Calculated properties

We ran r2SCAN+rVV10 on Si$_{0.6}$Ba$_{0.4}$O$_{1.6}$ glass (remark: a learned potential made the glass) and found that its density d is 3.92 g/cm3.
We ran r2SCAN on BaScS$_{2}$ (R$\bar{3}$m, rhombohedral) and found that its ρ$_{calc}$ is 4.32 g/cm3, its ΔE vs. competing phases is 101 meV/atom, its cohesive energy E$_{c}$ is 5.17 eV per atom and its density of states at the Fermi level is 0.44 per eV per atom.
When GeS$_{3}$ (P2$_{1}$/c, monoclinic) is calculated with r2SCAN+rVV10, the ρ$_{calc}$ is 2.67 g/cm3, the ΔE vs. competing phases is 62 meV/atom and the cohesive energy E$_{c}$ is 3.56 eV per atom. In the lab, GeS3 (amorphous) shows a density of 2.5 g/cm³.
When ZrNiAl-type HfRuP is calculated with r2SCAN, the ρ$_{calc}$ is 11.57 g/cm3, the ΔE vs. competing phases is 14 meV/atom, the cohesive energy E$_{c}$ is 6.52 eV per atom and the density of states at the Fermi level is 0.70 per eV per atom.
We ran PBEsol on Ba2TiSnO6 (Fm-3m) (-2.25% biaxial strain in the (001) plane) and found that its ρ$_{calc}$ is 6.930 g/cm3, its avg. NN distance r$_{NN}$ is 2.127 Å, its shortest Sn nearest-neighbour distance is 2.030 Å, its longest Sn bond length in the first coordination shell is 2.106 Å and its lattice strain Δd/d$_{0}$ of the (001) planes is 1.623 %.
We ran r2SCAN+rVV10 on TiMo$_{2}$TaSe$_{8}$ (P$\bar{6}$m2, hexagonal) and found that its ρ$_{calc}$ is 6.758 g/cm3, its avg. NN distance r$_{NN}$ is 2.556 Å, its lattice constant a is 3.390 Å, its cell parameter along the c axis is 25.98 Å and its average nearest-neighbor distance at the 3-coordinate Se site is 2.556 Å.
When SrCuC (I4/mmm, tetragonal) is calculated with r2SCAN, the ρ$_{calc}$ is 4.53 g/cm3, the ΔE vs. competing phases is 210 meV/atom, the cohesive energy E$_{c}$ is 4.35 eV per atom and the density of states at the Fermi level is 0.81 per eV per atom.
When As$_{35}$In$_{17}$Se$_{48}$ glass is calculated with r2SCAN+rVV10 (remark: a learned potential made the glass), the density d is 5.00 g/cm3.
We ran PBEsol on Ba$_{2}$In$_{6}$BiSb (Amm2, orthorhombic) and found that its ρ$_{calc}$ is 6.853 g/cm3, its avg. NN distance r$_{NN}$ is 3.084 Å, its lattice constant a is 6.870 Å, its b lattice parameter is 6.862 Å, its cell parameter along the c axis is 13.30 Å and its average bond length from Bi to its 5 closest atoms is 3.156 Å.
When Zr$_{2}$TaNb$_{2}$Al$_{15}$ (I4/mmm, tetragonal) is calculated with r2SCAN, the ρ$_{calc}$ is 4.83 g/cm3, the ΔE vs. competing phases is 33 meV/atom, the cohesive energy E$_{c}$ is 4.75 eV per atom and the density of states at the Fermi level is 0.24 per eV per atom.
We ran r2SCAN on Al4PAsBiSb (Pm) and found that its ρ$_{calc}$ is 4.370 g/cm3, its avg. NN distance r$_{NN}$ is 2.503 Å, its lattice constant a is 7.251 Å, its b lattice parameter is 4.178 Å, its cell parameter along the c axis is 7.255 Å and its lattice parameter β (conventional cell) is 109.7 degrees.
When Sc$_{4}$MgO (C2/c, monoclinic) is calculated with r2SCAN, the ρ$_{calc}$ is 3.06 g/cm3, the ΔE vs. competing phases is 67 meV/atom, the cohesive energy E$_{c}$ is 4.47 eV per atom and the density of states at the Fermi level is 0.88 per eV per atom.
When La$_{2}$Y (I4/mmm, tetragonal) (no spin) is calculated with r2SCAN+rVV10, the ρ$_{calc}$ is 5.77 g/cm3, the cohesive energy E$_{c}$ is 4.22 eV per atom and the density of states at the Fermi level is 1.961 per eV per atom.